HSE06 run on β-Si3N4 (space group P63/m), P on Si's site next to a vacancy of Si (remark: the host may rearrange around P_Si–v_Si(-2); P_Si–v_Si can rearrange into a lower defect) finished: transition level ε(2-/3-) measured from the VBM = 2.79 eV, transition level ε(2-/3-) measured down from the CBM = 2.99 eV
DD-RSH-CAM run on NdOCl (space group P4/nmm), O on Cl's site (remark: 4f levels left out) finished: transition level ε(0/-) measured from the VBM = 3.51 eV, transition level ε(0/-) measured down from the CBM = 3.73 eV
r²SCAN with HSE06 band edges run on ordered MgSe0.2S0.8 (space group I4/mmm, No. 139), point defect Cl_S, at (0, 0, 0.1) on a 4e lattice site finished: transition level ε(+/0) measured from the VBM = 3.50 eV, transition level ε(+/0) measured down from the CBM = 0.02 eV
r²SCAN with HSE06 band edges run on Ca3B2N4 (space group Pnnm, No. 58), point defect Si_B, Wyckoff site 8h, x = 0.24, y = 0.0, z = 0.26 (remark: further charges may be stable) finished: transition level ε(+/-) measured from the VBM = 2.34 eV, transition level ε(+/-) measured down from the CBM = 1.23 eV
DD-RSH-CAM run on C (space group Fd-3m, No. 227), point defect Al_C finished: transition level ε(+/0) measured from the VBM = 0.40 eV, transition level ε(+/0) measured down from the CBM = 5.17 eV, transition level ε(0/-) measured from the VBM = 1.17 eV, transition level ε(0/-) measured down from the CBM = 4.40 eV
r²SCAN with HSE06 band edges run on PtGeSe (space group Pca21), P on Se's site finished: transition level ε(0/-) measured from the VBM = 0.01 eV, transition level ε(0/-) measured down from the CBM = 0.85 eV
r²SCAN with HSE06 band edges run on ordered In0.25Ga0.75N (space group P3m1, No. 156), point defect N_In finished: transition level ε(2+/+) measured from the VBM = 0.44 eV, transition level ε(2+/+) measured down from the CBM = 1.42 eV, transition level ε(+/0) measured from the VBM = 1.30 eV, transition level ε(+/0) measured down from the CBM = 0.56 eV
HSE06 run on kesterite Cu2ZnGeS4, point defect Li_Zn finished: transition level ε(0/-) measured from the VBM = 0.07 eV, transition level ε(0/-) measured down from the CBM = 1.83 eV
HSE06 run on fergusonite HoTaO4 (space group C2/c, No. 15), point defect Co_Ta (remark: 4f levels left out) finished: transition level ε(-/2-) measured from the VBM = 1.77 eV, transition level ε(-/2-) measured down from the CBM = 3.94 eV, transition level ε(2-/3-) measured from the VBM = 3.19 eV, transition level ε(2-/3-) measured down from the CBM = 2.53 eV
HSE06 run on gallium nitride (GaN), Ca_Ga–V_Ga center (remark: Ca_Ga–v_Ga(+1) can rearrange into a lower defect; the host may rearrange around Ca_Ga–v_Ga(+1); the host may rearrange around Ca_Ga–v_Ga(0); Ca_Ga–v_Ga can rearrange into a lower defect) finished: transition level ε(+/0) measured from the VBM = 0.92 eV, transition level ε(+/0) measured down from the CBM = 2.28 eV
HSE06 run on HfZrO4 (space group Pc), Ga on Hf's site next to Si on Hf's site, an ordered alloy (remark: the host may rearrange around Ga_Hf–Si_Hf(+1); the host may rearrange around Ga_Hf–Si_Hf(+2)) finished: transition level ε(2+/+) measured from the VBM = 0.53 eV, transition level ε(2+/+) measured down from the CBM = 5.05 eV
DD-RSH-CAM run on RhSbAs (space group P21/c), interstitial H finished: transition level ε(+/0) measured from the VBM = 0.37 eV, transition level ε(+/0) measured down from the CBM = 0.00 eV
HSE06 run on polar orthorhombic HfO2 (space group Pca2_1, No. 29), point defect Lu_Hf (remark: the host may rearrange around Lu_Hf(+1)) finished: transition level ε(+/0) measured from the VBM = 0.44 eV, transition level ε(+/0) measured down from the CBM = 5.64 eV
r²SCAN+rVV10 with HSE06 band edges run on HgCd2Se3 (space group Cc), Li on Cd's site, site 4a at 0.0 0.25 0.5 finished: transition level ε(0/-) measured from the VBM = 0.04 eV, transition level ε(0/-) measured down from the CBM = 0.90 eV
r²SCAN+rVV10 with HSE06 band edges run on silver cadmium indium selenide (AgCd2InSe4) (space group I-42m, No. 121), point defect V_Cd (remark: further charges may be stable) finished: transition level ε(-/2-) measured from the VBM = 0.66 eV, transition level ε(-/2-) measured down from the CBM = 0.53 eV
r²SCAN+rVV10 with HSE06 band edges run on silver cadmium gallium selenide (AgCd2GaSe4) (space group I-42m, No. 121), point defect V_Cd (remark: further charges may be stable) finished: transition level ε(-/2-) measured from the VBM = 0.73 eV, transition level ε(-/2-) measured down from the CBM = 0.72 eV
r²SCAN run on diamond cubic Si (space group Fd-3m), Ge on Si's site next to Te on Si's site finished: transition level ε(2+/+) measured from the VBM = 0.42 eV, transition level ε(+/0) measured from the VBM = 0.68 eV
r²SCAN+rVV10 with HSE06 band edges run on CdZnTe2 (space group I-42d), Sm on Cd's site (remark: 4f levels left out) finished: transition level ε(+/0) measured from the VBM = 1.86 eV, transition level ε(+/0) measured down from the CBM = 0.01 eV
HSE06 run on monoclinic SrNb2O6, point defect V_Nb, at (0.48, 0.03, 0.36) on a 4e lattice site finished: transition level ε(0/2-) measured from the VBM = 2.40 eV, transition level ε(0/2-) measured down from the CBM = 2.13 eV, transition level ε(2-/5-) measured from the VBM = 2.41 eV, transition level ε(2-/5-) measured down from the CBM = 2.12 eV
HSE06 run on shcherbinaite (V2O5), point defect Mo_V (remark: further charges may be stable) finished: transition level ε(+/0) measured from the VBM = 2.40 eV, transition level ε(+/0) measured down from the CBM = 0.86 eV
HSE06 run on lithium thallium titanium sulfide (Li3TlTiS4) (space group P-43m, No. 215), point defect Ti_Li finished: transition level ε(0/-) measured from the VBM = 3.56 eV, transition level ε(0/-) measured down from the CBM = 0.05 eV
HSE06 run on alpha-quartz GeO2, point defect V_Ge (remark: v_Ge can rearrange into a lower defect) finished: transition level ε(0/2-) measured from the VBM = 3.53 eV, transition level ε(0/2-) measured down from the CBM = 1.94 eV
DD-RSH-CAM run on BiInS3 (space group Pnma), Sn on Bi's site finished: transition level ε(+/-) measured from the VBM = 1.27 eV, transition level ε(+/-) measured down from the CBM = 1.02 eV
DD-RSH-CAM run on Bi2(SeO3)2(SeO4) (space group C2/c, No. 15), point defect Cl_O, 8f site at (0.21, 0.4, 0.02) finished: transition level ε(+/0) measured from the VBM = 3.11 eV, transition level ε(+/0) measured down from the CBM = 3.17 eV, transition level ε(0/-) measured from the VBM = 4.12 eV, transition level ε(0/-) measured down from the CBM = 2.16 eV